DFT results

DFT-r2SCAN run on tetragonal LaN2Ti [#129] finished: opaque-surface solar absorptance α_sol = 56 %, visible light transmittance of a 10 nm film = 79 %, width of the photon-energy range with hyperbolic dispersion = 0.00 eV, average interband contribution to Im(ε) in the 800–2500 nm range = 16